[PBEsol, harmonic] Ba2ZrTiO6 in Fm-3m, element: Ti: zero-point energy by PBEsol = 53.9 meV per atom, vibrational entropy at 298 K by PBEsol = 237 J/(mol K), harmonic heat capacity at 298 K by PBEsol = 207 J/(mol K), mean frequency of Ti's vibrations by PBEsol = 288 cm⁻¹, root-mean-square displacement of Ti along one axis at 298 K by PBEsol = 0.064 Å